First-principles data

Formula	Symmetry	Theory	Result
PtRh4Mn5	R-3m, rhombohedral	DFT (r2SCAN)	G 79 GPa; Young's modulus 207 GPa
In2Cu9Y	R-3m, rhombohedral	DFT (r2SCAN)	G 45.3 GPa; Young's modulus 121 GPa; Poisson coefficient 0.33; D_calc 8.52 g/cm³; bulk modulus under hydrostatic loading 122 GPa; universal anisotropy factor AU 0.13
SnRuGd	P-62m, hexagonal	DFT (r2SCAN)	G 28 GPa; Young's modulus 76 GPa
RuFeVSi	F-43m, cubic	DFT (r2SCAN)	G 88 GPa; Young's modulus 234 GPa
Ir4RhSc5	P4/mmm, tetragonal	DFT (r2SCAN)	G 75.6 GPa; Young's modulus 198 GPa; Poisson coefficient 0.31; D_calc 11 g/cm³; bulk modulus under hydrostatic loading 175 GPa; universal anisotropy factor AU 0.07
AuNi4La	P-6m2, hexagonal	DFT (r2SCAN)	G 51.6 GPa; Young's modulus 138 GPa; Poisson coefficient 0.34; D_calc 10.2 g/cm³; bulk modulus under hydrostatic loading 139 GPa; universal anisotropy factor AU 0.24
Au2P2Se6	C2/m	r2SCAN+rVV10	G 11.3 GPa; Young's modulus 29.5 GPa; Poisson coefficient 0.30; D_calc 6.25 g/cm³; bulk modulus under hydrostatic loading 20.7 GPa; universal anisotropy factor AU 4.8
CoFeP	Pnma, orthorhombic	DFT (r2SCAN)	G 107 GPa; Young's modulus 270 GPa; Poisson coefficient 0.26; D_calc 7.50 g/cm³; bulk modulus under hydrostatic loading 183 GPa; universal anisotropy factor AU 0.45